Calculated properties

Compound; Symmetry; System; Theory; Remark; net magnetic moment μ [Bohr magnetons per atom]; expt.
HoS; Fm-3m; -; r²SCAN; 4f moments left out; 0.00; -
tetragonal MoMn2Pt9; P4/mmm; -; r²SCAN; -; 0.88; -
tetragonal Hf2VGe2; P4/mbm; -; r²SCAN; -; 0.00; -
cubic Zr3NbNi2; Fd-3m; -; r²SCAN; -; 0.00; -
Cr7Ni; Im-3m; -; r²SCAN; doubtful; 0.52; -
tetragonal KMn4IrAs2; P4/mmm; -; r²SCAN; -; 0.00; -
monoclinic CuNiCr2O8; C2/m; -; r²SCAN+U; -; 0.00; -
tetragonal Ti3Ru5B2; P4/mbm; -; r²SCAN; -; 0.00; -
AgBiNpS4; Imma; -; r²SCAN+rVV10; -; 0.00; -
triclinic SnTaO2N; P-1; -; rev-vdW-DF2; -; 0.00; -
rhombohedral CuTi2N3; R-3m; -; r²SCAN; -; 0.00; -
cubic TiRhCoGa; F-43m; -; r²SCAN; -; 0.25; -
tetragonal GaCrTeO6; P4_2nm; -; r²SCAN+U; -; 0.00; -
Heusler FeCo2Ga; -; +2.4% biaxial strain in the (001) plane; r²SCAN; -; 1.31; unstrained FeCo2Ga (Fm-3m): saturation moment per atom = 1.29 μB
NbWMoO9; P3m1; -; optB86b-vdW; -; 0.00; -
hexagonal Hf4AuC2S; P-6m2; -; r²SCAN; -; 0.04; -
Ti3CN; P3m1; -; r²SCAN+rVV10; the magnetic order is undecided; 0.00; -
orthorhombic NiCu; Pnma; -; r²SCAN; -; 0.26; -
monoclinic RbMnFe2Cl8; C2/m; -; r²SCAN+U+rVV10; -; 0.33; -
tetragonal Y6InAl; P4/mmm; -; r²SCAN; -; 0.40; -
Sr2RuAlO6; Fm-3m; -; HSE12s; not the ground state; 0.30; -
cubic GaAl3Sb4; P-43m; -; r²SCAN+rVV10; -; 0.00; -
monoclinic Be2Sn2As3P; C2; -; r²SCAN+rVV10; -; 0.00; -
rhombohedral ScInGaCrO6; R3; -; WC; -; 0.30; -
TiTaO3N; P212121; -; r²SCAN; -; 0.00; -
monoclinic Al2O3; Cm; -; HSE; -; 0.00; -
monoclinic CrHCl4; C2/c; -; r²SCAN+U+rVV10; -; 0.00; -
VMnFe; P4/nmm; -; DFT-LDA; doubtful: the cell isn't fully relaxed; 0.22; -
tetragonal Ba2NpMoO6; I4/m; -; r²SCAN+U; -; 0.00; -
FeSb2; I4/mcm; on the lattice of FeBi2; HISS; -; 1.06; -
cubic Co2CuAl; Fm-3m; -; HSEsol; -; 0.87; -
trigonal Cr3NbHf2N6; P3m1; -; r²SCAN; -; 0.62; -